When cubic Al4Sb3As (space group Pm-3m) is calculated with HSE06 hybrid DFT, the volume of the conventional unit cell is 176.4 Å³, the number of formula units Z is 1 and the volume per atom is 22.05 Å³. When trigonal Be2PoTe (space group P3m1) is calculated with r²SCAN+rVV10, the cell volume V is 94.60 Å³, the number of atoms in the cell is 4 and the volume per atom is 23.65 Å³. When cubic VInF3 (space group Pm-3m) is calculated with r2SCAN meta-GGA, the unit cell volume is 72.79 Å³ and the number of formula units Z is 1. When trigonal Cu2ScAlO4 (space group P-3m1) is calculated with PBE+U, the volume of the unit cell is 94.29 Å³ and the number of formula units Z is 1. We ran rigid-ion Morse (force field) on Al2O3 (space group R-3) and found that its cell volume V (hexagonal axes) is 258.8 Å³, its number of formula units Z is 6 and its volume per atom is 8.627 Å³. When orthorhombic perovskite SrMoO3 (space group Imma) is calculated with DFT (PBEsol), the volume of the unit cell is 246.4 Å³, the number of atoms in the cell is 20 and the volume per atom is 12.32 Å³. When monoclinic SnGe6C (space group Pm) is calculated with r²SCAN+SOC, the cell volume is 168.0 Å³ and the number of atoms in the cell is 8. We ran r2SCAN meta-GGA on hexagonal Lu3AgAu2Al3 (space group P-62m) and found that its conventional cell volume (9 atoms) is 179.1 Å³. When NaPbCl3 (space group Pm) is calculated with optB86b-vdW, the cell volume is 164.8 Å³ and the number of atoms in the cell is 5. When ZrGa (space group I41/amd) is calculated with r2SCAN meta-GGA, the conventional cell volume is 307.2 Å³ and the number of formula units Z is 8. When orthorhombic CaAg2Zn (space group Pnma) is calculated with r2SCAN meta-GGA, the conventional cell volume is 327.0 Å³ and the number of atoms in the cell is 16. We ran r2SCAN meta-GGA on tetragonal Cu2PSe4 (space group I-42m) and found that its unit cell volume (Z = 2) is 315.3 Å³.